Calculated properties

At the r2SCAN+rVV10 level, CsCrCu3As2 (Pnma) shows a net magnetic moment of 0.00 μB per atom.